DFT results

Compound & Space group & Case & Theory & Result \\
\hline
cubic cesium sodium iron chloride & - & (110) slab, 14.5 Å film & PBEsol & surface ionisation energy 5.96 eV \\
Cl6 O1 S1 Ti1 & P-1, #2 & at 1 GPa & HSEsol & computed band gap Eg 3.51 eV \\
potassium tetraselenoantimonate & R3c, #161 & - & r²SCAN+rVV10 & incompressibility 17 GPa \\
Cr1 S3 V1 & P2_1/m, #11 & at 300 K & r2SCAN & frequency at which the normalised accumulated lattice thermal conductivity for 100 nm crystallites reaches 50% 93 cm^-1; frequency at which the normalised accumulated lattice thermal conductivity for 100 nm crystallites reaches 90% 198 cm^-1 \\